Computed values

Task: estimate the PET-OMat-S (machine-learned potential) result for MgZnC [P4/nmm, no. 129] (1/1 SL).
Answer: volume 13 A^3/atom

Q: What does r2SCAN give for Ni2PtAl3 [P-3m1, no. 164]?
A: The volume is 13 A^3/atom.

Q: What does r2SCAN+U give for Ca2NiRhO6 [C2/m]?
A: The volume is 11 A^3/atom.

Task: estimate the PBEsol result for InAl5N4As2 [R3, no. 146] (+2.4% biaxial strain parallel to (0001)).
Answer: volume 16 A^3/atom